| Crystal | Space group | Theory | Remark | Result |
|---|---|---|---|---|
| yttrium disilicide | P6/mmm, hexagonal | HSEsol | - | unit-cell volume (3 atoms) 55.47 Å³ |
| orthorhombic silicon diselenide | Ibam, orthorhombic | rev-vdW-DF2 | - | volume of the unit cell (Z = 4) 331.9 Å³ |
| Nb5Ca3Ba8O24 | I4/mmm, tetragonal | r²SCAN | - | unit cell volume (80 atoms) 1196 Å³ |
| InBAl2Sb2P2 | Pmm2, orthorhombic | PBEsol | - | cell volume (8 atoms) 182.7 Å³; volume per atom 22.83 Å³ |
| Al3ZnGd2 | P6_3/mmc, hexagonal | PBE | - | conventional cell volume (12 atoms) 244.2 Å³ |
| MnV2 | I4/mmm, tetragonal | PET-OMat-S (machine-learned potential) | - | unit-cell volume (6 atoms) 74.02 Å³ |
| VZr2N3 | Immm, orthorhombic | PBEsol | - | volume of the conventional unit cell (Z = 2) 130.4 Å³ |
| Cu2SrO2 | I4_1/amd, tetragonal | PBE | - | cell volume V 303.9 Å³; number of atoms in the cell 20; volume per atom 15.20 Å³ |
| Pt7PdSi4 | I-42m, tetragonal | PBEsol | - | unit cell volume 366.2 Å³; number of formula units Z 2; volume per atom 15.26 Å³ |
| Al2SeSCl2 | Pm | r2SCAN+D3(BJ) | - | unit cell volume 146.3 Å³; number of atoms in the cell 6 |
| YZn2Ga2 | I4/mmm | PBEsol | - | unit-cell volume 176.4 Å³; number of atoms in the cell 10 |
| In2Ga4Te3S3 | Cm | rev-vdW-DF2 | - | conventional cell volume (Z = 2) 650.4 Å³; volume per atom 27.10 Å³ |
| PuAgRbCl6 | P-31c, trigonal | r2SCAN+rVV10 | - | unit cell volume 583.7 Å³; number of atoms in the cell 18 |
| Sb4As2TeS3 | Cm, monoclinic | HSE06+D3 | - | volume of the unit cell (20 atoms) 514.7 Å³ |
| In2HgSeTe3 | P1, triclinic | HSE06 | - | cell volume (Z = 1) 242.5 Å³ |
| TaCuRb2Se4 | Fddd, orthorhombic | r²SCAN | - | unit cell volume 2019 Å³; number of formula units Z 8 |
| NiK2As2 | I4_1/amd, tetragonal | PBE | - | cell volume V (Z = 8) 1107 Å³; volume per atom 27.67 Å³ |
| B2 strontium telluride | - | PET-MAD-S 1.6 (machine-learned potential) | - | unit cell volume (Z = 1) 67.50 Å³ |
| Cd6Sn2Se6TeS | Imm2, orthorhombic | r²SCAN | - | conventional cell volume 779.8 Å³; number of formula units Z 2 |
| AuGeSe3 | P2_1/c, monoclinic | r2SCAN+rVV10 | - | unit cell volume 540.8 Å³; number of atoms in the cell 20 |
| cesium tetrachlorocuprate | Pnma, orthorhombic | r2SCAN+rVV10 | - | unit cell volume (28 atoms) 884.0 Å³ |
| Sn6AgCuAu4 | P3m1, trigonal | MACE-MPA-0 (machine-learned potential) | - | cell volume V 278.0 Å³; number of formula units Z 1 |
| Mg2SrSb2 | P-3m1, trigonal | PET-OMat-S+D3(BJ) (machine-learned potential) | - | volume of the unit cell 146.9 Å³; number of formula units Z 1; volume per atom 29.38 Å³ |
| HfAg2Rb2Se4 | C222, orthorhombic | r2SCAN+rVV10 | - | volume of the conventional unit cell (Z = 2) 528.1 Å³ |
| LiSr2AuO4 | P4/mmm | LDA | - | unit cell volume 106.1 Å³; number of atoms in the cell 8 |
| lutetium tantalate | P-4m2, tetragonal | PBE | - | unit cell volume 68.91 Å³; number of atoms in the cell 6 |
| CeHf7O16 | P1 | r²SCAN | - | unit cell volume 275.3 Å³; number of formula units Z 1; volume per atom 11.47 Å³ |
| In2Ni3Ge | P6/mmm, hexagonal | HISS | - | volume of the conventional unit cell (6 atoms) 94.50 Å³; volume per atom 15.75 Å³ |
| nickel pyrophosphate | C2/m, monoclinic | r2SCAN+rVV10 | - | volume of the conventional unit cell (22 atoms) 227.7 Å³ |
| CaAl2Si2-type BaCd2As2 | P-3m1 | PBE | - | unit-cell volume (Z = 1) 141.1 Å³ |
| Mn2SeTe | P3m1 | LDA | not the ground state | unit cell volume 107.0 Å³; number of formula units Z 1; volume per atom 26.74 Å³ |
| Ag3PoF | Pm-3m, cubic | LDA | - | unit cell volume 95.61 Å³; number of formula units Z 1; volume per atom 19.12 Å³ |